{"compound": "La2Si2O7", "space_group": "C2/m", "method": "r²SCAN", "unit-cell volume [Å³]": 323.4, "number of formula units Z": 2, "volume per atom [Å³]": 14.70}
{"compound": "NbNi6Te2", "space_group": "#119", "method": "r²SCAN", "unit-cell volume [Å³]": 281.9, "number of atoms in the cell": 18}
{"compound": "Hf4CoP", "space_group": "P4/nbm", "method": "r²SCAN", "unit-cell volume (Z = 2) [Å³]": 214.6}
{"compound": "InAl11Sb12", "space_group": "Pmn21", "method": "r2SCAN+rVV10", "unit-cell volume (Z = 2) [Å³]": 1421, "volume per atom [Å³]": 29.60}
{"compound": "SrRhCu", "space_group": "Imma", "method": "r²SCAN", "unit-cell volume (12 atoms) [Å³]": 221.9}
{"compound": "YInH6O6", "space_group": "#174", "method": "PBE", "unit-cell volume [Å³]": 127.5, "number of formula units Z": 1}
{"compound": "AgInSe2", "space_group": "#156", "method": "LDA", "unit-cell volume [Å³]": 107.8, "number of atoms in the cell": 4}
{"compound": "Ba2(O2)3", "space_group": "#12", "method": "r²SCAN", "unit-cell volume [Å³]": 260.3, "number of atoms in the cell": 16}
{"compound": "V9MoW", "space_group": "#8", "method": "PBEsol", "unit-cell volume (22 atoms) [Å³]": 294.9}
{"compound": "TiO2", "space_group": "#152", "method": "PET-MAD-S 1.6+D3(BJ) (machine-learned potential)", "unit-cell volume (9 atoms) [Å³]": 176.4}
{"compound": "GeSe3", "space_group": "P21/m", "method": "rev-vdW-DF2", "unit-cell volume (8 atoms) [Å³]": 197.9, "volume per atom [Å³]": 24.74}
{"compound": "Ba2ScBiO6", "space_group": "#148", "method": "mBEEF", "unit-cell volume (hexagonal axes) [Å³]": 448.7, "number of atoms in the cell": 30}